DFT results

cubic Rh₂CuBi (Fm3̄m) was studied in DFT-r2SCAN, where its colour parameter L* equals 74, its CIELAB a* equals 4, its CIE 1976 b* coordinate equals 3 and its CIE 1976 a,b chroma equals 5.
Within DFT-r2SCAN, Sr2GaSi2 (C2/m) is found to have a colour parameter L* of 69, a CIELAB a* of -2, a CIE 1976 b* coordinate of -2 and a CIE 1976 a,b chroma of 2.
Within DFT-r2SCAN, monoclinic La₄C₂N₅ (C2/m) is found to have a colour parameter L* of 56, a CIELAB a* of 6, a CIE 1976 b* coordinate of -2 and a CIE 1976 a,b chroma of 6.
orthorhombic Ta₆NbRh (Amm2) was studied in DFT-r2SCAN, where its colour parameter L* equals 82, its CIELAB a* equals -1, its CIE 1976 b* coordinate equals 5 and its CIE 1976 a,b chroma equals 5.